MS-B86bl predicts that the yttrium chromium carbide Y2Cr2C3 (C2/m) has a volume of the unit cell (Z = 2) of 188.6 Å³.
HSE06 gives the lanthanum palladium oxide La2Pd2O7 (Fd-3m) a volume of the unit cell (Z = 8) of 1141 Å³.
PBEsol gives the lithium cobalt zinc hydride Li2CoZnH6 (Fm-3m) a volume of the unit cell of 295.6 Å³, a number of atoms in the cell of 40 and a volume per atom of 7.390 Å³.
MACE-MPA-0 (machine-learned potential) predicts that TiCuSn (P63mc) has a volume of the unit cell (6 atoms) of 102.7 Å³.
PBE predicts that MgZnSi2N4 (Pc) has a volume of the unit cell of 171.2 Å³ and a number of atoms in the cell of 16.
vdW-DF-C09 gives Cd2Zn2SSe3 (P3m1) a volume of the unit cell of 200.5 Å³ and a number of formula units Z of 1.
MACE-MPA-0 (machine-learned potential) gives AgZn2Sn (F-43m) a volume of the unit cell (16 atoms) of 312.6 Å³.
r2SCAN+rVV10 gives C13H8ClCuN5O (P21/m) a volume of the unit cell (58 atoms) of 582.3 Å³.
r2SCAN+rVV10 gives the manganese gold niobium sulfide MnAuNbS4 (P3m1) a volume of the unit cell (Z = 1) of 129.9 Å³ and a volume per atom of 18.56 Å³.
PBE predicts that the ruthenium palladium silicide RuPdSi2 (P4/mmm) has a volume of the unit cell of 54.02 Å³ and a number of formula units Z of 1.
PET-OMat-S (machine-learned potential) predicts that the Fe-Co-In compound Fe4CoIn2 (R-3m) has a volume of the unit cell (hexagonal axes) of 293.9 Å³, a number of formula units Z of 3 and a volume per atom of 14.00 Å³.
r2SCAN+rVV10 gives HfHS (R-3m) a volume of the unit cell (hexagonal axes, 18 atoms) of 271.3 Å³.
MACE-MPA-0 (machine-learned potential) gives the Lu-Cr-Rh compound LuCrRh6 (P4/mmm) a volume of the unit cell (8 atoms) of 118.9 Å³.
r²SCAN gives the Ba-Rh-In compound Ba2Rh3In (P63/mmc) a volume of the unit cell (12 atoms) of 264.6 Å³.
LAK gives double perovskite Cs2TlAgBr6 a volume of the unit cell (Z = 4) of 1440 Å³.
PBEsol predicts that ZnGeP2 (Pna21) has a volume of the unit cell of 315.1 Å³, a number of atoms in the cell of 16 and a volume per atom of 19.69 Å³.
PBEsol gives the lanthanum rhodium nickel arsenide La2Rh4NiAs3 (P-4m2) a volume of the unit cell (10 atoms) of 176.3 Å³ and a volume per atom of 17.63 Å³.
PBEsol predicts that Li2CuIn (Fm-3m) has a volume of the unit cell (Z = 4) of 237.6 Å³.
PET-OMat-S (machine-learned potential) predicts that the yttrium scandium oxide YScO3 (R32) has a volume of the unit cell (hexagonal axes) of 399.6 Å³ and a number of atoms in the cell of 30.
EAM (force field) predicts that the Au-Ag compound Au5Ag (C2/m) has a volume of the unit cell of 202.6 Å³, a number of atoms in the cell of 12 and a volume per atom of 16.89 Å³.
LDA predicts that the sodium yttrium lutetium sulfide Na3YLu2S6 (C2/m) has a volume of the unit cell (24 atoms) of 494.3 Å³.
PBE gives the zirconium niobium chromium nitride ZrNb2CrN4 (Cm) a volume of the unit cell of 172.7 Å³, a number of atoms in the cell of 16 and a volume per atom of 10.79 Å³.
PET-OMat-S (machine-learned potential) predicts that PbSnCd2Se4 (R3m) has a volume of the unit cell (hexagonal axes) of 629.6 Å³ and a number of atoms in the cell of 24.
PBEsol gives the Cs-Zn-Tl-Sn compound Cs6ZnTl6Sn6 (R-3) a volume of the unit cell (hexagonal axes) of 2260 Å³ and a number of formula units Z of 3.
r2SCAN+D4 gives the aluminum niobium chloride AlNbCl8 (Cmcm) a volume of the unit cell of 1101 Å³ and a number of formula units Z of 4.
r2SCAN+rVV10 gives LiAgAs2Te4 (C2/m) a volume of the unit cell (Z = 2) of 415.5 Å³ and a volume per atom of 25.97 Å³.
HSE06 gives the gallium tin oxide Ga4SnO8 (C2/m) a volume of the unit cell (26 atoms) of 300.6 Å³ and a volume per atom of 11.56 Å³.
PET-MAD-S 1.6 (machine-learned potential) predicts that the indium gallium phosphide In3GaP4 (Cm) has a volume of the unit cell of 388.3 Å³ and a number of formula units Z of 2.
r2SCAN+rVV10 gives the barium silver arsenide BaAgAs (P63/mmc) a volume of the unit cell of 163.8 Å³, a number of atoms in the cell of 6 and a volume per atom of 27.30 Å³.
r2SCAN+D4 predicts that ScOBr (P4/nmm) has a volume of the unit cell of 109.0 Å³, a number of atoms in the cell of 6 and a volume per atom of 18.16 Å³.
PBEsol predicts that HfNb2TaC4 (R3m) has a volume of the unit cell (hexagonal axes) of 270.3 Å³, a number of formula units Z of 3 and a volume per atom of 11.26 Å³.
HSE06 gives the Rh-Al compound Rh2Al3 (P-3m1) a volume of the unit cell of 75.79 Å³ and a number of atoms in the cell of 5.